DFT results

Tl3GeF7 [P4/mbm]; r2SCAN; volume of the conventional unit cell (Z = 2): 375.3 Å³; volume per atom: 17.06 Å³
Pb$_2$CdI$_6$ [No. 162]; r²SCAN+rVV10; volume of the conventional unit cell: 366.2 Å³; number of formula units Z: 1
θ-CuAl2 [I4/mcm]; vdW-DF2; volume of the conventional unit cell: 190.0 Å³; number of formula units Z: 4
Ag$_3$SF$_2$ [No. 71]; PBEsol; volume of the conventional unit cell (Z = 2): 187.4 Å³
half-Heusler LiZnAs [F-43m]; PET-OMAD-S (machine-learned potential); volume of the conventional unit cell (Z = 4): 203.2 Å³; volume per atom: 16.93 Å³
NiUSe$_3$ [No. 62]; r2SCAN; volume of the conventional unit cell: 427.4 Å³; number of formula units Z: 4; volume per atom: 21.37 Å³
Sn$_5$Te$_4$ [No. 5]; r²SCAN+rVV10; volume of the conventional unit cell: 4026 Å³; number of atoms in the cell: 126; volume per atom: 31.95 Å³
SrPd2Sb [R-3m]; HSE06; volume of the conventional unit cell (hexagonal axes): 287.6 Å³; number of atoms in the cell: 12; volume per atom: 23.97 Å³
FeV$_2$O$_4$ [No. 227]; r²SCAN+U; volume of the conventional unit cell (Z = 8): 609.3 Å³
ordered AuIn$_{0.5}$Al$_{0.5}$Te$_2$ [No. 82]; PBEsol; volume of the conventional unit cell: 496.2 Å³; number of atoms in the cell: 16; volume per atom: 31.01 Å³
Ga$_5$AlAs$_6$ [No. 21]; r2SCAN; volume of the conventional unit cell (Z = 2): 546.5 Å³
bcc As; LDA; volume of the conventional unit cell: 35.96 Å³; number of atoms in the cell: 2; volume per atom: 17.98 Å³
TiMoS$_2$Se$_2$ [No. 156]; optB88-vdW; volume of the conventional unit cell (6 atoms): 123.3 Å³
MgCu$_2$SnTe$_4$ [No. 121]; HSE06; volume of the conventional unit cell (Z = 2): 482.8 Å³; volume per atom: 30.17 Å³
scheelite-type BaWO4 [I41/a]; PBEsol; volume of the conventional unit cell (Z = 4): 394.7 Å³; volume per atom: 16.45 Å³
LaScAl$_2$ [No. 123]; r2SCAN; volume of the conventional unit cell (4 atoms): 93.04 Å³; volume per atom: 23.26 Å³
TaPt$_2$ [No. 139]; r2SCAN; volume of the conventional unit cell: 96.93 Å³; number of formula units Z: 2; volume per atom: 16.15 Å³
Gd$_2$Si$_2$O$_7$ [No. 12]; PET-OMat-S (machine-learned potential); volume of the conventional unit cell (Z = 2): 303.6 Å³
rutile SnO$_2$; LDA; volume of the conventional unit cell: 70.34 Å³; number of formula units Z: 2
Ag2Sn [I4/mmm]; r2SCAN; volume of the conventional unit cell: 119.6 Å³; number of atoms in the cell: 6
ordered In$_{0.4}$Al$_{0.6}$N [No. 160]; PET-OMat-S (machine-learned potential); volume of the conventional unit cell (hexagonal axes, 30 atoms): 381.1 Å³
Fe$_2$MnNi$_4$ [No. 44]; PET-OMat-S (machine-learned potential); volume of the conventional unit cell: 154.5 Å³; number of formula units Z: 2; volume per atom: 11.04 Å³
Fe$_2$O(PO$_4$) [No. 15]; HSE06; volume of the conventional unit cell (Z = 4): 357.8 Å³
NaLaHf$_2$O$_6$ [No. 65]; PBE; volume of the conventional unit cell: 273.6 Å³; number of formula units Z: 2
Be$_2$SSe [No. 122]; LDA; volume of the conventional unit cell: 240.5 Å³; number of formula units Z: 4
Ba$_4$Ag$_3$Ge$_{20}$ [No. 223]; BLYP; volume of the conventional unit cell: 1435 Å³; number of atoms in the cell: 54
MgO; PBE+D3(BJ); volume of the conventional unit cell: 74.16 Å³; number of atoms in the cell: 8
Ge2S3 [R-3]; r²SCAN+rVV10; volume of the conventional unit cell (hexagonal axes, Z = 6): 730.2 Å³
Zr$_4$RuAlC$_2$ [No. 187]; PET-OMat-S (machine-learned potential); volume of the conventional unit cell (Z = 1): 132.6 Å³; volume per atom: 16.57 Å³
PrFe$_2$Ge$_2$ [No. 139]; r2SCAN; volume of the conventional unit cell: 178.2 Å³; number of atoms in the cell: 10
Ta$_2$Sn [No. 139]; r2SCAN; volume of the conventional unit cell: 113.8 Å³; number of atoms in the cell: 6
InLa2Zn3Al4 [P-4m2]; HSE06; volume of the conventional unit cell: 209.5 Å³; number of formula units Z: 1